Calculated properties

| compound | space group | theory | remark | result |
|---|---|---|---|---|
| Ba3Cu3LaO8 | I4mm | DFT-r2SCAN | - | net magnetic moment 0.00 μB per formula unit |
| Np2Te5 | P42/nmc | HISS | doubtful: the k-mesh, or the interpolation on it, may be too coarse; another spin order may be lower | magnetic moment 8.00 μB per formula unit |
| Cd4Te5Zn | I-4 | r2SCAN+rVV10 | - | total spin moment 0.00 μB per formula unit |
| BN5Si2Zn2 | P21 | DFT-r2SCAN | - | total magnetic moment per formula unit 0.00 μB |
| B4Lu2Ru5 | Fmmm | DFT-r2SCAN | - | magnetic moment 0.00 μB/formula unit |
| triclinic Al11Mn4 | - | DFT-r2SCAN | - | magnetic moment 2.17 μB per formula unit |
| Co3Mn2Tl | Cmmm | DFT-PBEsol | another spin order may be lower | net magnetic moment 8.51 μB/formula unit |
| RhTi | P4/mmm | MS2 | - | magnetic moment 0.00 μB per formula unit |
| AuHg | P-3m1 | DFT-r2SCAN | - | magnetic moment per formula unit 0.00 μB |
| ThOsI | P-3m1 | DFT-PBEsol | - | total magnetic moment per formula unit 0.00 μB |
| OsB | P-6m2 | DFT-r2SCAN | - | total magnetic moment 0.00 μB per formula unit |
| CrMnO4 | I41/a | r2SCANh | - | total spin moment 5.00 μB/formula unit |
| AgO12Pu3Rb2 | R-3m | r2SCAN+U | - | net magnetisation 1.00 μB per formula unit |
| C9Sn2Ti10 | R-3m | DFT-r2SCAN | - | magnetic moment 0.00 μB/formula unit |
| Ba4F14Ni3 | P-62m | PBE+U | another spin order may be lower | net magnetic moment 2.00 μB per formula unit |
| Fe9S8 | Fm-3m | SOGGA | doubtful; other calculations of this phase find no net moment | net moment 8.20 μB/formula unit |
| Cu3GaHgSiTe8Zn2 | P222 | DFT-HSE06 | - | net moment 0.00 μB/formula unit |
| Be11GeSe12 | P-31m | DFT-r2SCAN | the magnetic order is undecided | net magnetic moment 0.80 μB/formula unit |
| FeLaO3 | R3m | revTPSS | - | magnetic moment 0.00 μB/formula unit |
| Fe2Al4Si5O18 | Cccm | r2SCAN+U | the magnetic order is undecided | magnetic moment per formula unit 0.00 μB |
| AlCrPt6 | P4/mmm | DFT-r2SCAN | - | net moment 3.00 μB/formula unit |
| AmP | Fm-3m | rVV10 | - | net magnetisation 6.0 μB per formula unit |
| Heusler GeMnRh2 | Fm-3m | DFT-PBEsol | - | magnetic moment per formula unit 4.71 μB |
| NiPd | Pm-3m | r2SCAN+SOC | another spin order may be lower | net magnetic moment 1.12 μB per formula unit |
| CrFKO3 | P1 | HSE06+D3 | - | net magnetisation 0.00 μB per formula unit |
| MnAl3 | P42/mnm | DFT (LDA) | other calculations of this phase find no net moment | magnetic moment 0.71 μB per formula unit |
| Ca2HgTeO6 | P21/c | DFT-r2SCAN | - | net magnetic moment 0.00 μB per formula unit |
| NaO5V2 | Cmcm | DFT-PBE | other calculations of this phase find no net moment | total spin moment per formula unit 1.00 μB |
| BiSe4Y4 | I4/m | DFT-r2SCAN | - | magnetic moment per formula unit 0.00 μB |
| Fe6PtPdAg2 | P4mm | DFT-HSE06 | another spin order may be lower | net moment per formula unit 20.03 μB |
| Pt2SnBi | Pmmn | r2SCAN+rVV10 | - | total magnetic moment 0.00 μB per formula unit |
| TbZnSn2 | P4/nmm | DFT-PBEsol | other calculations of this phase find no net moment | net magnetic moment 5.89 μB/formula unit |